First-principles data

Calculations on InGaSe$_2$ (indium gallium selenide) [R-3m] with PET-OMAD-S (machine-learned potential) yield a unit cell volume (hexagonal axes) of 270.1 Å³, a number of formula units Z of 3 and a volume per atom of 22.51 Å³.
Calculations on Pt$_3$Sb (platinum antimonide) [I4/mmm] with PBE yield a unit cell volume (16 atoms) of 275.7 Å³ and a volume per atom of 17.23 Å³.
With r²SCAN, we obtain for Sc4P3S [Pm-3m] a unit cell volume of 148.3 Å³ and a number of formula units Z of 1.
Calculations on Li$_2$ZnSnS$_4$ (lithium zinc tin sulfide) [Pc] with r2SCAN+rVV10 yield a unit cell volume (16 atoms) of 337.4 Å³.
Calculations on Fr$_2$Ca$_3$I$_8$ (francium calcium iodide) [C2/m] with r2SCAN+rVV10 yield a unit cell volume (26 atoms) of 1304 Å³.
Calculations on K$_2$Fe$_7$O$_{11}$ (potassium iron oxide) [P1] with r2SCAN+U yield a unit cell volume (20 atoms) of 290.4 Å³.
Calculations on metallic rhodium [Fm-3m] with MEAM (force field) yield a unit cell volume (4 atoms) of 54.87 Å³.
Calculations on Li2V3O5 [P41] with r2SCAN+U yield a unit cell volume (Z = 4) of 360.8 Å³ and a volume per atom of 9.020 Å³.
With PET-OMat-S (machine-learned potential), we obtain for LuAuGe (lutetium gold germanide) [P6$_3$mc] a unit cell volume of 121.6 Å³, a number of atoms in the cell of 6 and a volume per atom of 20.26 Å³.
Calculations on Co3Cu3Cd2N2 [P-4m2] with PBE yield a unit cell volume (10 atoms) of 119.4 Å³.
Calculations on CoAu$_2$Te$_5$ (cobalt gold telluride) [P-1] with r2SCAN+rVV10 yield a unit cell volume (32 atoms) of 836.5 Å³.
Calculations on Ga2IrO6 [Pnnm] with r²SCAN yield a unit cell volume of 193.0 Å³ and a number of atoms in the cell of 18.
With PET-MAD-S 1.6 (machine-learned potential), we obtain for Sn$_7$Si$_3$C$_4$ [R3m] a unit cell volume (hexagonal axes) of 831.6 Å³, a number of formula units Z of 3 and a volume per atom of 19.80 Å³.
With LAK, we obtain for GaAl3P3Sb [Amm2] a unit cell volume (16 atoms) of 370.0 Å³.
Calculations on C14 CeOs$_2$ [P6$_3$/mmc] with r²SCAN yield a unit cell volume (Z = 4) of 218.7 Å³.
Calculations on Pb2NiN2 [I4/mmm] with vdW-DF2 yield a unit cell volume of 202.8 Å³ and a number of atoms in the cell of 10.